First-principles data

[r2SCAN with HSE06 band edges] film of ZrSi2 on Si(001), with Ag segregated at the interface (remark: this method failed its lab check): electron barrier = 0.17 eV, hole barrier = 0.95 eV
[r2SCAN+rVV10] orthorhombic P(010) on top of tetragonal Sr2ZnN2(001): work of separation = 0.721 J/m², shortest distance across = 3.28 Å, interface dipole = 2.70 eV
[r2SCAN] Al1 Ca1 Mg6 (Amm2): field gradient Vzz (Ca) = -0.35 ×10²¹ V/m², field gradient's asymmetry (Ca) = 0.37, quadrupole coupling size (Ca) = 0.347 MHz, highest NQR line (Ca) = 0.073 MHz, field gradient Vzz (Al) = -2.13 ×10²¹ V/m², field gradient's asymmetry (Al) = 0.43
[r2SCAN+U and HSE06] Al2 Fe1 O8 Te1 (Cmmm): electronic permittivity = 4.67, ionic permittivity = 8.46, refractive index = 2.16, birefringence = 0.352, reflectance below the gap = 0.135, electronic polarisability = 15.0 Å³ per formula unit
[r2SCAN] Al7 Hf3 (C2/m): calculated band gap with spin-orbit coupling = 0.00 eV
[r2SCAN with HSE06 band edges] film of ReO3 on GaN(10-10) (remark: this method failed its lab check): electron barrier = 0.43 eV, hole barrier = 2.72 eV
[HSE06 with spin–orbit coupling] InP/InAsP (25% P) heterojunction, (110) orientation, at the in-plane lattice constant of In0.5625Al0.4375As: electron barrier from the first layer into the second = -0.273 eV, hole barrier from the first layer into the second = -0.480 eV, calculated first layer's gap = 1.351 eV, calculated second layer's gap = 0.597 eV
[r2SCAN+rVV10] Ti2NiB2 (Cmmm): resistivity times mean free path = 11.0 10⁻¹⁶ Ω m², resistivity times mean free path, along the best axis = 8.0 10⁻¹⁶ Ω m², resistivity times mean free path, along the worst axis = 28.4 10⁻¹⁶ Ω m², spin polarisation of the current, negative for the minority spin = 0.00 %
[r2SCAN] Hf1 Rh4 Zn3 (P4/mmm): states at Fermi level with spin-orbit coupling = 0.33 per eV per atom, cohesive energy with spin-orbit coupling = 4.64 eV/atom
[r2SCAN] μ-Mo6Fe7, (01-12) slab, Mo2Fe2 termination above Fe, Mo, Fe, Mo, Fe, Mo2Fe2 and MoFe2: outer atoms move out from slab middle (Mo) = -0.29 Å, outer atoms move out from slab middle (Fe) = 0.07 Å
[r2SCAN+rVV10] Gd1 Se4 Si1 Tl1 (P2_1): field gradient Vzz (Si) = -0.85 ×10²¹ V/m², field gradient's asymmetry (Si) = 0.63
[r2SCAN+U] copper(II) phosphate (R3): formation energy = -1.68 eV per atom [observed: Cu3(PO4)2 (P-1): formation enthalpy = -2231.4 kJ/mol, or -1.779 eV/atom (298 K)]
[r2SCAN] Ga1 In1 La2 Ni4 (P-3m1): quadrupole coupling size (In) = 374 MHz, highest NQR line (In) = 62.3 MHz, field gradient Vzz (Ga) = 11.2 ×10²¹ V/m², field gradient's asymmetry (Ga) = 0.00, quadrupole coupling size (Ga) = 46.3 MHz, highest NQR line (Ga) = 23.2 MHz
[Boltzmann equation in r2SCAN+rVV10] CdGa2SnAs4 (I-42m): share of the lattice thermal conductivity that is tunnelling between modes at 300 K by the Boltzmann equation in r2SCAN = 1.17 %, ratio of the best direction's lattice thermal conductivity to the worst's at 300 K by the Boltzmann equation in r2SCAN = 1.14, lattice thermal conductivity in its worst direction at 300 K by the Boltzmann equation in r2SCAN = 10.79 W/(m K), mean width of the phonons, as a share of their frequency, at 300 K by the Boltzmann equation in r2SCAN = 0.96 %, mean lattice thermal conductivity in r2SCAN with dispersion forces at 300 K = 11.8 W/(m K)
[r2SCAN with spin–orbit coupling] Ba1 Bi4 Br2 O6 (I4/mmm), hole transport (remark: The undoped crystal's own electrons and holes change the coefficient by 10 μV/K or more up to 10²¹ per cm³ at 300 K, up to 10²¹ at 600 K and up to 10²¹ at 900 K, and the second set's often at heavier doping and lower temperature too. Those values, of which some even have their sign reversed, hang on the overlap, and on giving electrons and holes the same relaxation time. r2SCAN can close a real gap): Seebeck coefficient at 600 K (doping 1e+18 per cm³) = -9 μV/K, Seebeck coefficient at 600 K (doping 1e+19 per cm³) = -9 μV/K, Seebeck coefficient at 600 K (doping 1e+20 per cm³) = -6 μV/K, Seebeck coefficient at 600 K (doping 1e+21 per cm³) = 12 μV/K
[r2SCAN] Li3Zr3PdPt2Ga3 (Imm2) (remark: doubtful): mean electron effective mass = 1.52 electron masses